ZnSiAs2 (Pna21, no. 33) | PET-OMAD-S (machine-learned potential) | unit-cell volume (16 atoms) 342.6 Å³ | volume per atom 21.41 Å³
Ta2AsTe2 (R3m, no. 160) | r2SCAN | unit-cell volume (hexagonal axes) 359.8 Å³ | number of atoms in the cell 15
CuCd2GaSe4 (I-42m, no. 121) | HSE06 | unit-cell volume (Z = 2) 407.5 Å³
Cs3MnBr5 (I4/mcm, no. 140) | PBEsol | unit-cell volume (36 atoms) 1381 Å³
ordered In0.5Ga0.25Al0.25P (P-4m2, no. 115) | r2SCAN | unit-cell volume (8 atoms) 183.1 Å³ | volume per atom 22.89 Å³
FePtNi4 (P2/m, no. 10) | HISS | unit-cell volume 77.58 Å³ | number of formula units Z 1
Ta2VC2 (R-3m, no. 166) | rev-vdW-DF2 | unit-cell volume (hexagonal axes) 178.2 Å³ | number of atoms in the cell 15
TaB2C (Pmma, no. 51) | r2SCAN | unit-cell volume 72.24 Å³ | number of atoms in the cell 8
MgAl2GeN4 (I-4, no. 82) | vdW-DF-cx | unit-cell volume (Z = 2) 181.2 Å³
Ca2Rh5Ga4 (Fmmm, no. 69) | r2SCAN | unit-cell volume 799.9 Å³ | number of formula units Z 4 | volume per atom 18.18 Å³
Ni7Sb3 (C2/m, no. 12) | r2SCAN | unit-cell volume (20 atoms) 268.2 Å³ | volume per atom 13.41 Å³
FeCo6 (R-3, no. 148) | PBEsol | unit-cell volume (hexagonal axes) 220.4 Å³ | number of formula units Z 3 | volume per atom 10.50 Å³
Si2GeN4 (P1, no. 1) | GFN1-xTB (tight binding) | unit-cell volume (28 atoms) 333.1 Å³
NbSe5 (Cmcm, no. 63) | r2SCAN+rVV10 | unit-cell volume 599.8 Å³ | number of formula units Z 4
Cs3NbTe4 (P-421c, no. 114) | r2SCAN | unit-cell volume 793.3 Å³ | number of formula units Z 2
beta-tridymite SiO2 (P63/mmc) | r2SCAN | unit-cell volume 202.8 Å³ | number of atoms in the cell 12
HfSc3Ga4Sb4 (I4mm, no. 107) | r2SCAN-L | unit-cell volume 529.0 Å³ | number of formula units Z 2
La3Zn2Ge (Cmmm) | r2SCAN | unit-cell volume (Z = 2) 319.2 Å³ | volume per atom 26.60 Å³
KAgO2 (Cmcm) | HSE06 | unit-cell volume (16 atoms) 308.2 Å³
CaZnGa3 (I-4m2, no. 119) | PET-MAD-S 1.6 (machine-learned potential) | unit-cell volume 191.4 Å³ | number of atoms in the cell 10 | volume per atom 19.14 Å³
MgCdZnTe3 (P63mc, no. 186) | PBEsol | unit-cell volume (Z = 2) 382.0 Å³
Pt2CuAgGa4 (Pm, no. 6) | HSE06 | unit-cell volume 128.8 Å³ | number of atoms in the cell 8
Cs3WF7 (P4/mbm, no. 127) | r2SCAN+U | unit-cell volume (22 atoms) 463.8 Å³ | volume per atom 21.08 Å³
AuCu3-type YIn3 (Pm-3m) | PBE | unit-cell volume 100.6 Å³ | number of atoms in the cell 4 | volume per atom 25.16 Å³
AgInTe2 (Pna21, no. 33) | PBEsol | unit-cell volume 528.0 Å³ | number of formula units Z 4
epsilon-FeSi-type NiSi | PBEsol | unit-cell volume (8 atoms) 89.66 Å³ | volume per atom 11.21 Å³
Ca5TiN4F2 (Amm2) | r2SCAN | unit-cell volume 373.7 Å³ | number of formula units Z 2
In2SbTe (P4/mmm, no. 123) | r2SCAN+rVV10 | unit-cell volume 114.0 Å³ | number of atoms in the cell 4 | volume per atom 28.51 Å³
SrMnP2 (Cccm, no. 66) | r2SCAN | unit-cell volume 345.0 Å³ | number of formula units Z 4
YZnIn (Imma, no. 74) | PBEsol | unit-cell volume (Z = 4) 255.3 Å³ | volume per atom 21.28 Å³
TiRuIr6 (P4/mmm, no. 123) | MACE-MPA-0 (machine-learned potential) | unit-cell volume (8 atoms) 115.4 Å³
WMoTe4 (Cmm2, no. 35) | LDA | unit-cell volume 299.1 Å³ | number of formula units Z 2 | volume per atom 24.93 Å³